C46H26Cl6 in P-1 was studied in r2SCAN+rVV10, where its mean electron effective mass equals 0.25 electron masses.
Within r2SCAN, BeHg2Se3 in Cmc21, No. 36 is found to have a mean electron effective mass of 0.08 electron masses.
Within HISS, MgHg3S2SeTe in Cm is found to have a mean electron effective mass of 0.10 electron masses.
Cs5ReO6 in C2/m, No. 12 was studied in r2SCAN, where its mean electron effective mass equals 0.95 electron masses.